1. N-terminated diamond (111) with a Li overlayer: r2SCAN with HSE06 band edges (remark: this method failed its lab check) ΦBn 0.56 eV, ΦBp 4.74 eV
2. MgO (001) with an Ir (001) overlayer: r2SCAN+rVV10 with HSE06 band edges ΦBn 3.90 eV
3. c-BN (110) with a Ni overlayer: r2SCAN with HSE06 band edges (remark: this method failed its lab check) ΦBn 3.06 eV, ΦBp 2.72 eV
4. I4/m Nb4N5(001) on P63mc AlN(10-10): r2SCAN+rVV10 with HSE06 band edges (remark: this method failed a lab check: a barrier's change between two metals on one substrate) ΦBn 2.58 eV, ΦBp 3.06 eV
5. hexagonal AlN (10-10) covered by hexagonal BaAg₅ (10-10), coincidence cell 2: r2SCAN+rVV10 with HSE06 band edges (remark: this method failed a lab check: a barrier's change between two metals on one substrate) ΦBn 2.81 eV, ΦBp 2.83 eV
6. tetragonal Ba₂ZnN₂ (001) covered by cubic NiAl (110): r2SCAN+rVV10 with HSE06 band edges (remark: this method failed a lab check: a barrier's change between two metals on one substrate) ΦBn 0.978 eV, ΦBp 0.206 eV
7. 6H-SiC (000-1) with an YSb overlayer: r2SCAN with HSE06 band edges (remark: this method failed its lab check) ΦBn 1.72 eV, ΦBp 1.19 eV
8. 6H-SiC (0001) with a Ta overlayer: r2SCAN with HSE06 band edges (remark: this method failed its lab check) ΦBn 0.52 eV, ΦBp 2.39 eV [measured: Ta on SiC (4H): Schottky barrier for electrons 1.1 eV (film, (0001) face, n-type, I-V)]
9. tetragonal Sr₄As₂O (101) covered by fcc Ag (111), coincidence cell 3: r2SCAN+rVV10 with HSE06 band edges (remark: this method failed a lab check: a barrier's change between two metals on one substrate) ΦBn 0.814 eV, ΦBp 0.934 eV
10. Fm-3m Ag(111) on I4/mmm Ca2ZnN2(001): r2SCAN+rVV10 with HSE06 band edges (remark: this method failed a lab check: a barrier's change between two metals on one substrate) ΦBn 1.16 eV, ΦBp 0.443 eV
11. a-Hf₀.₈Sc₀.₂O₁.₉/InGaSb₂: r2SCAN with hybrid band edges (remark: a learned potential made the glass; this method failed its lab check) conduction band offset (barrier for electrons) 2.948 eV, valence band offset (barrier for holes) 3.164 eV
12. hexagonal LiO (10-10) covered by tetragonal Co₂B (101): r2SCAN+rVV10 with HSE06 band edges (remark: this method failed a lab check: a barrier's change between two metals on one substrate) ΦBn 2.94 eV, ΦBp 1.42 eV